Calculated properties

At the r2SCAN+rVV10 level, C6H8CdN10S2 (P21/c) shows a compression modulus of 19 GPa.
According to r2SCAN, U2NpZrN4 (No. 10) has an average volume per atom of 14.1 Å3/atom.
At the r2SCAN+U level, RbCoRuF6 (No. 2) shows a N_V (300 K) of 3.4e+20 cm⁻³, a VB1–VB2 splitting in the spin channel of the VBM of 0.24 eV and a magnitude of the VBM offset between spin channels of 0.39 eV.
At the r2SCAN+D3(BJ) level, C26H12Br4FeO2S12 (C2/c) shows a total magnetic moment per atom of 0.09 μB/atom.
According to r2SCAN, Li2CePrO2Te2 (No. 99) has a NN Ce–O separation of 2.38 Å, a NN Pr–O separation of 2.40 Å and a NN Li–Te separation of 2.73 Å.
According to r2SCAN+SOC, free carriers (electrons) in NaAl(CO3)(OH)2 (No. 74) has a thermopower at 900 K for a doping level of 1e+18 cm⁻³ of -602 μV K⁻¹, a thermopower at 900 K for a doping level of 1e+19 cm⁻³ of -406 μV K⁻¹, a thermopower at 900 K for a doping level of 1e+20 cm⁻³ of -225 μV K⁻¹ and a thermopower at 900 K for a doping level of 1e+21 cm⁻³ of -97 μV K⁻¹.
According to PBEsol, TiIrP (No. 216) has a conduction-band effective mass of 0.55 m0.
At the HSE06 level, C2H3Cl3GaN (No. 62) shows a calculated E_g (direct) of 6.52 eV and a calculated E_gap with SO coupling of 6.51 eV.
According to r2SCAN+U, Ca2CrO4 (No. 5) has an energy above hull (E_hull) of 31 meV per atom and a ρ_calc of 3.98 g/cm^3.
At the r2SCAN+U+rVV10 level, Cr3SCl7 (P3m1) shows a N_V (300 K) of 2.9e+20 cm⁻³, a VB1–VB2 splitting in the spin channel of the VBM of 0.22 eV and a magnitude of the VBM offset between spin channels of 0.46 eV.
At the PBEsol level, ordered Rb0.5Li0.5HCl2 (No. 97) shows an average volume per atom of 21.9 Å3/atom.
According to HSE06+SOC, an AlAs1−xPx (x = 0.5)/AlP heterostructure (substrate: AlP(001)) has a conduction band offset of AlP with respect to AlAs0.5P0.5 of -0.0510 eV, a valence band offset of AlAs0.5P0.5 with respect to AlP of 0.401 eV, a calculated E_g(AlAs0.5P0.5) of 1.90 eV and a calculated E_g(AlP) of 2.25 eV.
At the r2SCAN level, VMnFe2 (No. 123) shows a V local moment of -1.72 μ_B, a Mn local moment of 2.84 μ_B and a Fe local moment of 2.33 μ_B.
According to HSE06, Mg2CdS3 (No. 36) has a calculated E_g (direct) of 3.71 eV.
According to r2SCAN+rVV10, BaTi4Se8 (R-3m) (remark: the magnetic order is undecided) has a maximum on-site magnetic moment of 0.49 μ_B, a saturation magnetic polarisation J_s of 0.06 T, an absolute value of the spin polarization at E_F of 80 % and a ferromagnetic stabilization energy relative to the lowest competing magnetic order of 0.0 meV per magnetic atom.
At the r2SCAN level, the (111) surface of ZrSn2 (Fddd) (ending in Sn over Sn and Zr) shows a vertical relaxation of surface tin (negative towards the centre of the slab) of -0.19 Å.
At the r2SCAN+rVV10 level, C5H7N3O2 (No. 14) shows a 2p orbital population per N atom (occupied states) of 3.2 and a DOS-weighted average of E − E_VBM over occupied N 2p states of -3.79 eV.
According to r2SCAN, ordered Mg0.4Cd0.6S0.4Te0.6 (No. 160) has an average volume per atom of 30.3 Å3/atom.
At the PBEsol level, NbV3Au4Al4 (No. 12) (remark: not the ground state) shows an average volume per atom of 15.5 Å3/atom.
At the r2SCAN level, La2YRhAl3Si2 (No. 38) shows a V_zz at the La nucleus of -5.35 ×10²¹ V/m², a La-site field-gradient asymmetry parameter of 0.62, a magnitude of C_Q(La) of 26.6 MHz, a position of the highest-frequency peak in the lanthanum NQR spectrum of 5.48 MHz, a V_zz at the Y nucleus of 1.07 ×10²¹ V/m² and an Y-site field-gradient asymmetry parameter of 0.83.
According to r2SCAN, Sc5Nb (No. 65) has an elastic constant C44 of 40.0 GPa, an elastic constant C55 of 42.4 GPa and an elastic constant C66 of 42.2 GPa.
At the r2SCAN+rVV10 with HSE06 band edges level, S on As's site in InAsS4 (I-4) shows a (+1/0) thermodynamic transition level above the valence band edge of 1.21 eV, a (+1/0) thermodynamic transition level below the conduction band edge of 1.73 eV, a (0/−1) thermodynamic transition level above the valence band edge of 1.58 eV and a (0/−1) thermodynamic transition level below the conduction band edge of 1.36 eV.
At the r2SCAN level, GdGa6 (No. 125) shows a d ln μ/d ln V of the magnetic moment μ of 0.05 and a bulk modulus (K) of 67.3 GPa.
According to rMS-RPBEl, ZnTaN2 (No. 123) has a mean density of states in a window of roughly ±0.2 eV centred on E_F of 0.201 states/eV per atom and a Fermi velocity averaged over the Fermi surface of 8.297 10⁵ m/s.
At the PBEsol level, Y4GeBiSe2 (Imma) (-3% biaxial strain in the (001) plane) shows a mean density of states in a window of roughly ±0.4 eV centred on E_F of 0.287 states/eV per atom, a total energy per atom referenced to zero strain of 30.30 meV per atom and a mean in-plane stress (negative in compression) of -6.826 GPa.
According to r2SCAN, CaBi6O4(PO4)4 (No. 2) has a V_zz at the Ca nucleus of 2.62 ×10²¹ V/m², a Ca-site field-gradient asymmetry parameter of 0.69, a magnitude of C_Q(Ca) of 2.59 MHz and a position of the highest-frequency peak in the calcium NQR spectrum of 0.526 MHz.
According to r2SCAN, TiVC2 (No. 194) has a CIELAB lightness L* of 79, a CIELAB red-green coordinate a* of 1, a b* of 10 and a C* of 10.
According to r2SCAN, Sr2PdHfO6 (P21/c) (at 600 K) has a κ_lat of 2.2 W m⁻¹ K⁻¹, an isotope-pure lattice thermal conductivity (LTC) of 2.2 W m⁻¹ K⁻¹, a lattice thermal conductivity including grain-boundary scattering (100 nm grains) of 1.9 W m⁻¹ K⁻¹, a lattice component of thermal diffusivity of 0.72 mm²/s, an isochoric volumetric heat capacity of 3.03 MJ/(m³ K) and a specific-heat-weighted anharmonic phonon linewidth in percent of frequency of 5.3.
Experimentally, BaO (phase not stated) has an electron mass of 0.86 m_e (500 to 700 K, polaron, Hall mobility). According to r2SCAN, NiAs-type BaO (P63/mmc) has a conduction-band effective mass of 0.56 m0.
At the EAM (force field) level, CoPt2Ni9 (No. 164) (-0.5% (0001) biaxial strain) shows a total energy per atom referenced to zero strain of 0.687 meV per atom and a mean in-plane stress (negative in compression) of -1.992 GPa.
At the HSE06 level, FeCoNi4Zn2C2 (I4/mmm) shows an average volume per atom of 10.2 Å3/atom.
At the r2SCAN level, RhCu5Au2 (No. 139) shows a free-carrier plasma frequency of 4.19 eV, a root-mean-square Fermi velocity of 6.09 ×10⁵ m/s, a ρλ of 19.2 ×10⁻¹⁶ Ω m², a minimum plasma frequency of 4.05 eV, a highest plasma frequency ω_p in any direction of 4.27 eV and a ρλ along the most favorable axis of 18.6 ×10⁻¹⁶ Ω m².